formula & space group & functional & average atomic basin volume of lanthanum from Bader analysis [Å³] & average atomic basin volume of iron from Bader analysis [Å³] & average atomic basin volume of boron from Bader analysis [Å³] & average atomic basin volume of carbon from Bader analysis [Å³] \\
\hline
FeLaBC & P4/nmm, tetragonal & r2SCAN & 19.6 & 13.2 & 8.8 & 16.7 \\